Computed values

| formula | symmetry | theory | remark | result |
|---|---|---|---|---|
| AlPtSi | F-43m | hybrid DFT (HSE06) | - | unit cell volume 194.5 Å³; number of formula units Z 4 |
| Sn2CdMgAs4 | I-4 | r²SCAN+rVV10 | - | volume of the unit cell 442.2 Å³; number of atoms in the cell 16 |
| SnPb3Se4 | P4/mmm | DFT (LDA) | - | unit cell volume (Z = 1) 215.1 Å³ |
| Ni2TiSi3 | R3m | DFT-PBEsol | - | unit cell volume (hexagonal axes, Z = 3) 244.0 Å³; volume per atom 13.55 Å³ |
| PdSe | R-3m | r²SCAN+rVV10 | - | conventional cell volume (hexagonal axes) 231.8 Å³; number of atoms in the cell 12 |
| CaCdBe2F8 | I-4m2 | DFT (r2SCAN) | - | unit cell volume 285.1 Å³; number of atoms in the cell 24 |
| Sn3TiS5Se3 | R3m | MACE-MPA-0 (machine-learned potential) | - | volume of the unit cell (hexagonal axes) 870.6 Å³; number of atoms in the cell 36; volume per atom 24.18 Å³ |
| WNi2 | I4/mmm | DFT-PBE | - | unit cell volume (6 atoms) 75.12 Å³ |
| Sn3AuSr2 | Cm | DFT (r2SCAN) | - | volume of the unit cell (12 atoms) 341.8 Å³ |
| K2Se2O7 | C2/c | DFT (r2SCAN) | - | volume of the conventional unit cell (Z = 4) 723.4 Å³ |
| GeSi2C2Sn | P3m1 | DFT-PBEsol | - | unit cell volume 92.08 Å³; number of atoms in the cell 6 |
| TiBaSi3O9 | P-6c2 | DFT (LDA) | - | volume of the conventional unit cell 362.9 Å³; number of formula units Z 2 |
| PbLiOBr | P4/nmm | HSE06+D3 | - | unit cell volume 164.6 Å³; number of formula units Z 2; volume per atom 20.58 Å³ |
| CuIrScMg | F-43m | DFT (r2SCAN) | - | volume of the unit cell 253.4 Å³; number of formula units Z 4 |
| Pt3V | Fmmm | DFT (r2SCAN) | - | unit cell volume 235.7 Å³; number of atoms in the cell 16 |
| VTa2O6 | I4_1/amd | hybrid DFT (HSE06) | - | cell volume V 452.5 Å³; number of formula units Z 4 |
| Al6Au12Mn | R-3 | DFT (r2SCAN) | - | volume of the unit cell (hexagonal axes, Z = 3) 1001 Å³; volume per atom 17.57 Å³ |
| HfTiBrCl7 | P1 | PET-MAD-S 1.6+D3(BJ) (machine-learned potential) | - | unit cell volume (10 atoms) 267.3 Å³; volume per atom 26.73 Å³ |
| K2Se5 | C2/m | DFT-PBEsol | - | unit-cell volume 387.9 Å³; number of formula units Z 2 |
| Al2SrS2Se2 | Cccm | WC | - | cell volume V 687.3 Å³; number of atoms in the cell 28 |
| Sc4AsSe3 | I4/mmm | BEEF-vdW | - | volume of the unit cell (16 atoms) 333.7 Å³; volume per atom 20.86 Å³ |
| ZnSr4O5 | I4 | DFT (r2SCAN) | - | volume of the unit cell (20 atoms) 317.2 Å³; volume per atom 15.86 Å³ |
| Sb2S3 | C2/m | PET-OMAD-S+D3(BJ) (machine-learned potential) | - | volume of the conventional unit cell 436.2 Å³; number of atoms in the cell 20 |
| Li16MnFe8B7O32 | C2 | hybrid DFT (HSE06) | - | volume of the conventional unit cell 1230 Å³; number of atoms in the cell 128 |
| ScAlSb2 | R3m | DFT-PBE | - | cell volume (hexagonal axes, 12 atoms) 395.3 Å³; volume per atom 32.94 Å³ |
| Pd16B3 | C2/c | DFT (r2SCAN) | - | cell volume (76 atoms) 1056 Å³ |
| Li3H3I2ClBr3 | Cm | AM05 | - | unit-cell volume (24 atoms) 637.9 Å³ |
| MoTaS2Se2 | P3m1 | optB88-vdW | - | conventional cell volume 124.4 Å³; number of atoms in the cell 6 |
| AgAu3 | Pmm2 | WC | - | unit cell volume (4 atoms) 69.21 Å³ |
| InScYN3 | Imm2 | DFT-PBEsol | - | cell volume (12 atoms) 152.7 Å³ |
| PdNaKH4 | I-4m2 | PET-OMAD-S (machine-learned potential) | - | cell volume 219.8 Å³; number of atoms in the cell 14 |
| Al4As3Sb | Pmm2 | DFT-PBEsol | doubtful | conventional cell volume 195.3 Å³; number of formula units Z 1; volume per atom 24.41 Å³ |